DFT results

DFT-LDA gives a neutral phosphorus vacancy (site 2 of 3) in ordered AlP0.375As0.5Sb0.125 (No. 6) (64-atom cell, from the pure elements) (remark: doubtful: it includes the strain energy of another functional's geometry) an energy of formation of 3.74 eV. r2SCAN meta-GGA predicts that Ni2Pt6Ge (No. 12) has an abs(C_Q) for Ge of 38.9 MHz and a highest ν_NQR(Ge) of 6.14 MHz. r2SCAN+U predicts that FeMoF5 (No. 15) has an energy above the ground-state hull of 61 meV atom⁻¹ and a volumetric mass density of 4.05 g/cc. Experiment gives K2TaCl6 (phase not stated) a density of 3.017 g/cm³. r2SCAN+rVV10 predicts that K2TaCl6 (No. 225) has a volumetric mass density of 3.33 g/cc.